Q: What does r2SCAN+rVV10 give for Fe4Pd4Ni(001) surface [I4/mmm] (7.2 Å thick layer) (remark: doubtful: it includes the strain energy of another functional's geometry)?
A: The surface energy per unit area is 2.3 J m-2.

Q: What does DFT (r2SCAN) give for the (10-1) surface of Na2Zn(OH)4 [P21/c] (ending in NaO over H)?
A: The surface energy per unit area is 0.4 J m-2.

Task: estimate the DFT (r2SCAN) result for LuCuSi(10-12) surface [P63/mmc] (CuSi-terminated, with 2 Lu beneath).
Answer: surface energy per unit area 1.4 J m-2

Task: estimate the r2SCAN+rVV10 result for KAgSnTe2(101) surface [Pnma].
Answer: surface energy per unit area 0.3 J m-2